Al3Mn4Mo2Ti3C6 (space group Cmcm, No. 63) was studied in DFT (PBEsol), where its conventional cell volume (72 atoms) equals 768.2 Å³. Au3K3As2 (space group R-3m, No. 166) was studied in r2SCAN+rVV10, where its unit cell volume (hexagonal axes, Z = 3) equals 642.0 Å³. Within r2SCAN meta-GGA, RuTl2Cl2Br4 (space group C2/m, No. 12) is found to have a volume of the conventional unit cell of 523.1 Å³ and a number of atoms in the cell of 18. Within HSE06 hybrid DFT, ZnMgCd2Te4 (space group Amm2, No. 38) is found to have a volume of the unit cell of 531.8 Å³ and a number of formula units Z of 2. Within r2SCAN meta-GGA, In2Ga2BN5 (space group R3m) is found to have a cell volume (hexagonal axes) of 360.2 Å³, a number of formula units Z of 3 and a volume per atom of 12.01 Å³. AuMgBa (space group P4/nmm, No. 129) was studied in DFT (PBEsol), where its unit cell volume equals 172.7 Å³ and its number of atoms in the cell equals 6. Within r2SCAN meta-GGA, Mn21W2B6 (space group I4mm, No. 107) is found to have a unit cell volume (58 atoms) of 635.1 Å³. Al3CuPN5 (space group P-421m, No. 113) was studied in r2SCAN meta-GGA, where its cell volume equals 401.6 Å³ and its number of atoms in the cell equals 40.